First-principles data

[r²SCAN+rVV10] orthorhombic Si2CN4(100)/fcc Ni(110) (remark: this method missed its lab check): film-normal component of the film material's bulk static dielectric tensor = 5.17, bulk electronic dielectric constant of the film material normal to the interface = 2.85
[r²SCAN+rVV10] Pnma SrHfO3(010) on Fm-3m Pd(100) (remark: this method missed its lab check): film-normal component of the film material's bulk static dielectric tensor = 29.0, bulk electronic dielectric constant of the film material normal to the interface = 4.09
[r²SCAN+rVV10] trigonal GeO2(10-10)/bcc Ta(110) (remark: this method missed its lab check): film-normal component of the film material's bulk static dielectric tensor = 6.02, bulk electronic dielectric constant of the film material normal to the interface = 2.99
[r²SCAN+rVV10] cubic BaF2(111)/cubic TiC(100) (remark: this method missed its lab check): film-normal component of the film material's bulk static dielectric tensor = 7.33, bulk electronic dielectric constant of the film material normal to the interface = 2.30
[r²SCAN+rVV10] P3121 GeO2(10-10) on Im-3m Nb(110) (remark: this method missed its lab check): film-normal component of the film material's bulk static dielectric tensor = 6.02, bulk electronic dielectric constant of the film material normal to the interface = 2.99